According to r2SCAN+rVV10, Ac2SnO2 in I4/mmm has a quadrupole coupling size (O) of 0.540 MHz and a highest NQR line (O) of 0.162 MHz. At the r2SCAN meta-GGA level, ZnCr2N in R3m shows a quadrupole coupling size (N) of 0.291 MHz and a highest NQR line (N) of 0.269 MHz.